{"compound": "Cr6GaGe", "space_group": "Pm-3, #200", "method": "DFT (r2SCAN)", "log moment slope with log volume": 2.57}
{"compound": "monoclinic CeTaO4", "method": "r2SCAN+U", "log moment slope with log volume": 0.07, "hydrostatic bulk modulus [GPa]": 141}